Simulation summary

Au6Ti2Zn (C2/m) by r2SCAN meta-GGA -> ε″ (interband, 3 eV) 13, ε″ (interband, 5 eV) 11
Cu4Si4Y2Zr (Immm) by r2SCAN meta-GGA -> ε″ (interband, 3 eV) 15, ε″ (interband, 5 eV) 11
Y5Ni2Cu (I4/mcm) by r2SCAN meta-GGA -> ε″ (interband, 0.5 eV) 78, ε″ (interband, 0.75 eV) 54, ε″ (interband, 1 eV) 42, ε″ (interband, 1.25 eV) 31, ε″ (interband, 1.5 eV) 24, ε″ (interband, 2 eV) 16
NiRhRuV (Pmmm) by r2SCAN meta-GGA -> ε″ (interband, 3 eV) 27, ε″ (interband, 5 eV) 7.0
Au6MgPd5 (Cmmm) by r2SCAN meta-GGA -> ε″ (interband, 0.5 eV) 68, ε″ (interband, 0.75 eV) 26, ε″ (interband, 1 eV) 22, ε″ (interband, 1.25 eV) 22, ε″ (interband, 1.5 eV) 21, ε″ (interband, 2 eV) 14
Co2Ni4Cu (R-3m) by r2SCAN meta-GGA -> ε″ (interband, 3 eV) 13, ε″ (interband, 5 eV) 4.1
Cr2W (Fd-3m) by r2SCAN meta-GGA -> ε″ (interband, 3 eV) 25, ε″ (interband, 5 eV) 22
La2Si4Ta3 (P21/c) by r2SCAN meta-GGA -> ε″ (interband, 0.5 eV) 44, ε″ (interband, 0.75 eV) 40, ε″ (interband, 1 eV) 34, ε″ (interband, 1.25 eV) 27, ε″ (interband, 1.5 eV) 25, ε″ (interband, 2 eV) 19
HfTiP2 (P-3m1) by r2SCAN meta-GGA -> ε″ (interband, 3 eV) 11, ε″ (interband, 5 eV) 9.4
ordered Ta0.25Nb0.75Mo (Pmmm) by r2SCAN meta-GGA -> ε″ (interband, 0.5 eV) 52, ε″ (interband, 0.75 eV) 33, ε″ (interband, 1 eV) 28, ε″ (interband, 1.25 eV) 28, ε″ (interband, 1.5 eV) 25, ε″ (interband, 2 eV) 18
Mg3Pd2RuSn3 (P-62m) by r2SCAN meta-GGA -> ε″ (interband, 3 eV) 15, ε″ (interband, 5 eV) 7.8
Sm-type Gd by r2SCAN meta-GGA -> ε″ (interband, 3 eV) 11, ε″ (interband, 5 eV) 4.4